Computed values

Crystal, Space group, Theory, Remark, Unit cell volume [Å³], Number of formula units Z, Volume per atom [Å³]
PtLi4O4, "I4/m, #87", BEEF-vdW, doubtful: it relaxed to a cell whose proportions differ from the given one's by over 8%, 192.4, 2, 10.69